DFT results

KZr5N6 (P-3m1) was studied in DFT (PBEsol), where its bulk resistivity at room temperature equals 48.5 μΩ-cm.

La2AsBr2 (P-3m1) (at the lattice parameters of La2PBr2) was studied in vdW-DF-C09, where its calculated energy gap equals 0.00 eV.

Within r²SCAN+rVV10, C8H12N8O5 (P-1) is found to have a distance to the convex hull of 53 meV atom⁻¹, an E_coh per atom of 4.82 eV per atom and a density of 1.77 g/cm³.

Within r2SCAN meta-GGA, K2Zn5P4 (Cmcm) is found to have a distance to the convex hull of 0.0 meV atom⁻¹, an E_coh per atom of 2.51 eV per atom and a density of 4.10 g/cm³.